Simulation summary

Crystal & Space group & System & Functional & Surface energy γ [J m⁻²] \\
\hline
ZnTa$_{2}$O$_{6}$ (100) & Imm2, no. 44 & 2 O termination above ZnTa$_{2}$O$_{2}$ & r²SCAN & 1.1 \\
B33 HfPt & Cmcm & (010) surface, ending in Pt over Hf & r²SCAN & 1.9 \\
FeSi (011) & P2$_{1}$/c, no. 14 & - & r²SCAN & 1.9 \\
Ti$_{6}$IrGa (312) & Pm$\bar{3}$, no. 200 & - & r²SCAN & 2.1 \\